Simulation summary

1. CsPmSe4Ti in P2_1/m, monoclinic: HSE06 (remark: 4f levels left out) theoretical min. direct gap 2.57 eV